a SrCaSn(PO4)2(001) slab [No. 11] (Sn-terminated, with O beneath) was studied in r²SCAN, where its work of cleavage equals 10.1 meV/Å², its filled surface-state position with respect to the VB maximum equals 0.11 eV and its mean tensile surface stress (τ_11 + τ_22)/2 equals -0.1 N/m.